Simulation summary

According to r2SCAN, Ce2SbO2 (I4/mmm) has a cerium site moment of 0.70 μB.
At the r2SCAN level, AgPu2F8 (C2/m) shows a plutonium site moment of 3.99 μB.
At the r2SCAN level, ullmannite-type IrSbSe shows a frequency ω of the strongest infrared-active mode of 221 cm-1, an infrared intensity IIR of the strongest IR-active phonon of 304 km/mol, a ΣI_IR of 576 km/mol and a wavenumber of the highest-lying longitudinal polar phonon of 239 cm-1.
At the r2SCAN level, BaZrN2 (R-3m) (-0.8% biaxial strain parallel to (10-10)) (remark: doubtful: the average over energy may be far from the value at the Fermi level itself, and can even change the other way) shows a mean density of states in a window of roughly ±0.2 eV centred on EF of 0.078 states/eV per atom.
According to HSE06 + SOC, GaAsP (P fraction 0.125)/GaAsP (P fraction 0.75) on a (001) In0.4375Ga0.5625P substrate has a conduction band discontinuity ΔEc (positive if higher in GaAs0.25P0.75) of 0.0792 eV, a valence band discontinuity ΔEv (positive if higher in GaAs0.875P0.125) of 0.177 eV, a calculated energy gap of GaAs0.875P0.125 of 1.45 eV and a calculated energy gap of GaAs0.25P0.75 of 1.70 eV.
At the HSE06 level, the (0001) surface of Li7NbO6 (R3) (ending in 3 Li over 3 O and Nb, from the bulk band edges) shows a surface electron affinity χ of -0.06 eV.
According to HSE06 + SOC, p-type carriers in AuSn2As3 (Cc) has a 600 K Seebeck coefficient when doped to 1e+18 carriers per cubic centimeter of -34 uV/K, a 600 K Seebeck coefficient when doped to 1e+19 carriers per cubic centimeter of -25 uV/K, a 600 K Seebeck coefficient when doped to 1e+20 carriers per cubic centimeter of 54 uV/K and a 600 K Seebeck coefficient when doped to 1e+21 carriers per cubic centimeter of 43 uV/K.
At the r2SCAN level, SrRh5As2 (Immm) shows a real part ε1 of the complex permittivity for 633 nm light of -4.0 and an imaginary relative permittivity (2nk) at 633 nm of 21.
At the r2SCAN+rVV10 level, C28H40O2 (P-1) shows a ratio of bulk to shear moduli (K/G) of 1.65, a longitudinal acoustic velocity of 3.98 km/s, a S-wave velocity VS of 2.31 km/s, an average speed of sound of 2.56 km/s, a characteristic Debye temperature Θ of 377 K and a minimum lattice thermal conductivity of 1.2 W/m·K.
According to HSE06, Mn2CoGa (F-43m) (+2.4% biaxial strain parallel to (111)) (remark: doubtful) has a softest optical mode frequency at q = 0 (negative if unstable) of 125.1 cm-1.
At the r2SCAN+rVV10 level, Li2ScNpTe4 (P2/m) shows a total magnetic moment per atom of 0.50 μB/atom.
At the r2SCAN+rVV10 shifted to the HSE06 gap level, CsAuPo (Pmma) shows a refractive index for 589 nm light polarised parallel to the a-axis of 4.06, a refractive index along the b axis at 589 nm of 2.28 and a refractive index at 589 nm for light polarized along c of 3.80.
At the r2SCAN+rVV10 level, Na3PaPu3Se8 (R-3m) shows a total magnetic moment per atom of 1.07 μB/atom.
According to HSE06 + SOC, ordered Bi2Te2.5Se0.5 (C2/m) has an intrinsic S(300 K) along the σ_max axis of -20 uV/K, an intrinsic S(600 K) along the σ_max axis of -32 uV/K, an intrinsic S(900 K) along the σ_max axis of -44 uV/K, an intrinsic Seebeck coefficient along the second most conductive axis at 300 K of -28 uV/K, an intrinsic Seebeck coefficient along the second most conductive axis at 600 K of -39 uV/K and an intrinsic Seebeck coefficient along the second most conductive axis at 900 K of -56 uV/K.
At the r2SCAN level, TiRh4Ir (Cmmm) shows a perceptual lightness L* of 86, a CIE 1976 a* coordinate of 1, a b* coordinate in CIELAB colour space of -1 and a CIE 1976 a,b chroma of 1.
According to r2SCAN, Sr2AgAl4Ge3 (P-4m2) has a Sr 4d projected DOS at the Fermi level (states/eV per Sr atom) of 0.29, an Ag 4d projected DOS at the Fermi level (states/eV per Ag atom) of 0.040, an Al 3p projected DOS at the Fermi level (states/eV per Al atom) of 0.23, a Ge 4s projected DOS at the Fermi level (states/eV per Ge atom) of 0.073 and a Ge 4p projected DOS at the Fermi level (states/eV per Ge atom) of 0.12.
According to HSE06, the vacancy–magnesium complex (V_N–Mg_Ga) in gallium nitride (GaN) has a μ_spin(q = +2) of 0 μB and a μ_spin(q = 0) of 0 μB.
According to HSE06, BiSbO3 (C2/c) has a calculated direct gap Eg^dir of 3.07 eV, a calculated band gap in the presence of spin-orbit coupling of 2.56 eV and a calculated SOC-corrected minimum direct gap of 2.56 eV.
At the r2SCAN+rVV10 level, amorphous 55ZnO·45SnO2 (remark: a learned potential made the glass) shows a harmonic phonon specific heat at 500 K of 0.491 J g⁻¹ K⁻¹ and a harmonic phonon specific heat at 600 K of 0.505 J g⁻¹ K⁻¹.
At the r2SCAN+rVV10 level, SrPb2O2Br2 (P-1) shows a crystallographic density Dx of 6.477 g/cc, a mean nearest-neighbour (NN) spacing of 2.506 Å and a mean separation ⟨d⟩ between bromine and its 2 closest neighbors of 3.021 Å.
According to r2SCAN+U, Ni7(TeO3)6Cl2 (R-3) has a largest atomic magnetic moment of 1.70 μB, a Js of 0.00 T and a lowest energy among non-FM spin configurations, referenced to FM of -2 meV per magnetic atom.
At the r2SCAN+U shifted to the HSE06 gap level, MnBO3 (P21/m) shows a long-wavelength refractive index of 2.03, an ε∞ of 4.13, an optical constant n at 589 nm of 2.12, a double refraction at long wavelengths of 0.281, an optical anisotropy Δn (589 nm) of 0.326 and an Abbe value of 13.
At the SevenNet-0+D3(BJ) (machine-learned potential) level, ordered Ga0.8Al0.2As0.6Sb0.4 (Imm2) (+0.75% biaxial strain parallel to (100)) shows an E_strain of 0.834 meV/atom and an average in-plane stress (σxx + σyy)/2 (tensile > 0) of 0.715 GPa.
According to r2SCAN with HSE06 band edges, a hydrogen interstitial defect in ordered ZnGeAs1.5P0.5 (C2) (optimal growth conditions for forming the defect) has a formation energy E_f of the defect with charge +1 for a Fermi level at the top of the valence band of 1.06 eV and a formation energy E_f of the defect with charge -1 for a Fermi level at the top of the valence band of 2.87 eV.
At the r2SCAN+rVV10 with HSE06 band edges level, an indium atom occupying a cadmium lattice site in AgCuCdSnSe4 (I-4) (optimal growth conditions for forming the defect) shows a defect formation enthalpy with the Fermi energy at midgap of 0.08 eV.
At the r2SCAN + SOC level, holes in Sr2MgGe2O7 (P-421m) (remark: The holes are so heavy that they may hop rather than move in bands, which the calculation assumes) shows a 300 K Seebeck coefficient when doped to 1e+18 carriers per cubic centimeter of 828 uV/K, a 300 K Seebeck coefficient when doped to 1e+19 carriers per cubic centimeter of 630 uV/K, a 300 K Seebeck coefficient when doped to 1e+20 carriers per cubic centimeter of 432 uV/K and a 300 K Seebeck coefficient when doped to 1e+21 carriers per cubic centimeter of 236 uV/K.
According to r2SCAN+rVV10, Cs2MgCd2Te4 (C2/m) has a valence-band separation Ev1 − Ev2 of 0.00 eV.
According to r2SCAN+rVV10, double perovskite Cs2NaBiBr6 has an electron DOS mass mde of 1.2 m_e, an effective density of states at the conduction band edge at 300 K of 3.4e+19 cm⁻³, an energy offset of the second conduction band from the first of 0.91 eV, an effective hole mass of 2.4 m_e, a DOS effective mass m*_DOS (holes) of 7.5 m_e and an effective density of states in the valence band at 300 K of 5.2e+20 cm⁻³.
At the r2SCAN+rVV10 level, ZrPt2Se5Te (Cm) shows an E_f of -0.71 eV atom⁻¹.
At the HSE06 level, Mg2Co3Ga (R-3m) shows a calculated energy gap of 0.00 eV.
At the r2SCAN level, Mg6AgGa (I4/mmm) shows an Ag 4d projected DOS at the Fermi level (states/eV per Ag atom) of 0.041, a Ga 4s projected DOS at the Fermi level (states/eV per Ga atom) of 0.066 and a Ga 4p projected DOS at the Fermi level (states/eV per Ga atom) of 0.46.
At the r2SCAN level, LaYIr2Al (Imm2) shows a nearest-neighbour bond length d(Ir–Al) of 2.55 Å, a nearest-neighbour bond length d(La–Ir) of 3.02 Å and a nearest-neighbour bond length d(Y–Ir) of 3.04 Å.